Computed values

## AgPO3 (space group Pnma)
DFT-r2SCAN results
C44: 0.8 GPa
C55: 25.1 GPa
C66: 3.8 GPa

## Mg2HfRh3 (space group P-3m1)
DFT-r2SCAN results
C11: 259 GPa
C12: 108 GPa
C13: 101 GPa
C33: 260 GPa
C44: 72.7 GPa
C14: 2.1 GPa

## Y3SnSe2 (space group Immm)
r²SCAN+rVV10 results
C44: 29.4 GPa
C55: 76.6 GPa
C66: 32.7 GPa

## Y2HfRh3 (space group P-3m1)
DFT-r2SCAN results
C11: 192 GPa
C12: 121 GPa
C13: 108 GPa
C33: 171 GPa
C44: 30.9 GPa
C14: 11.4 GPa

## Zn2Ta2VO8 (space group C2/c)
r²SCAN+U results
C44: 70.0 GPa
C55: 52.0 GPa
C66: 32.0 GPa
C15: -1.9 GPa
C25: 8.6 GPa
C35: -7.6 GPa

## Na2Mo3Te3O16 (space group C2)
DFT-r2SCAN results
C46: 4.7 GPa

## YZr2Pd9 (space group P4/mmm)
DFT-r2SCAN results
C11: 255 GPa
C12: 126 GPa
C13: 124 GPa
C33: 252 GPa
C44: 93.2 GPa
C66: 97.6 GPa

## La2Ni3Si2 (space group P21/c)
DFT-r2SCAN results
C46: -5.8 GPa